First-principles data

We ran r2SCAN+D3(BJ) on Hf2Zr2O (P-3m1) and found that its unit cell volume (5 atoms) is 92.41 Å³. When Sc3Ni3LiZn2Al3 (Imm2) is calculated with PET-OMat-S (machine-learned potential), the cell volume V (Z = 2) is 356.0 Å³ and the volume per atom is 14.84 Å³. We ran r²SCAN on ordered W0.375Mo0.625N (P3m1) and found that its volume of the unit cell (16 atoms) is 161.6 Å³. When RbKS5 (Cm) is calculated with MACE-MPA-0 (machine-learned potential), the volume of the conventional unit cell is 465.7 Å³ and the number of formula units Z is 2. We ran PBE on Ga3P2Sb (P3m1) and found that its cell volume is 142.5 Å³ and its number of formula units Z is 1. When ordered Al0.25In0.75Sb0.25As0.75 (Pm) is calculated with PET-OMat-S (machine-learned potential), the unit cell volume (8 atoms) is 236.7 Å³. When ordered Ba0.5Sr0.5NiZnGe2 (C222) is calculated with GAM, the unit cell volume (20 atoms) is 410.6 Å³. When CrAlSe3 (Cmc21) is calculated with rVV10, the unit-cell volume (Z = 4) is 460.9 Å³ and the volume per atom is 23.04 Å³. When Pb2Si3C3Sn2 (R3m) is calculated with PBEsol, the unit cell volume (hexagonal axes) is 558.8 Å³, the number of formula units Z is 3 and the volume per atom is 18.63 Å³. We ran r²SCAN on PbHfO3 (R3c) and found that its unit cell volume (hexagonal axes) is 427.5 Å³ and its number of formula units Z is 6. When ordered InP0.5Sb0.5 (P-4m2) is calculated with PBEsol, the conventional cell volume (4 atoms) is 119.2 Å³. We ran r²SCAN on LiTi2N3 (P-3m1) and found that its cell volume V (Z = 1) is 57.66 Å³. We ran AM05 on Al3P2As (Imm2) and found that its unit-cell volume is 256.0 Å³, its number of formula units Z is 2 and its volume per atom is 21.34 Å³. When La3MgAlS7 (P63) is calculated with r²SCAN, the volume of the conventional unit cell is 556.3 Å³, the number of formula units Z is 2 and the volume per atom is 23.18 Å³. We ran PET-OMat-S (machine-learned potential) on CsHS (cesium hydrogen sulfide) (P21/m) and found that its cell volume (Z = 2) is 194.6 Å³. When Tb2CdO2Cl4 (P-3m1) is calculated with r2SCAN+rVV10, the volume of the conventional unit cell (9 atoms) is 190.0 Å³ and the volume per atom is 21.11 Å³. When Hf3Ir6Zn2Ga (Immm) is calculated with MACE-MPA-0 (machine-learned potential), the unit-cell volume is 375.8 Å³ and the number of formula units Z is 2. We ran r²SCAN on KRb3Cu2Au2Cl4Br8 (P-4m2) and found that its volume of the conventional unit cell is 597.1 Å³, its number of formula units Z is 1 and its volume per atom is 29.86 Å³. We ran r²SCAN on Sr2HfSe4 (P21/m) and found that its unit cell volume (14 atoms) is 433.0 Å³. When Co3BeSi4 (P4/mmm) is calculated with PBEsol, the conventional cell volume (Z = 1) is 90.40 Å³ and the volume per atom is 11.30 Å³. We ran r2SCAN+rVV10 on Al3AsSb2 (P3m1) and found that its cell volume V is 162.4 Å³, its number of atoms in the cell is 6 and its volume per atom is 27.06 Å³. We ran rev-vdW-DF2 on TiS3 (P21/m) and found that its volume of the conventional unit cell is 147.1 Å³, its number of atoms in the cell is 8 and its volume per atom is 18.39 Å³. We ran r²SCAN on Rb2Li3AlO4 (Ibam) and found that its unit cell volume (40 atoms) is 528.4 Å³. We ran PBEsol on Pt2Cu7 (Immm) and found that its cell volume (Z = 2) is 221.3 Å³ and its volume per atom is 12.29 Å³.